r2SCAN gives sodium tricyanomethanide [P-1, #2] a C11 of 24.6 GPa, a C12 of 14.7 GPa, a C13 of 8.7 GPa, a C22 of 40.8 GPa, a C23 of 23.2 GPa and a C33 of 56.5 GPa.
r2SCAN gives Ir3Pt [P4/mmm] a calculated VBM–CBM gap of 0.0 eV.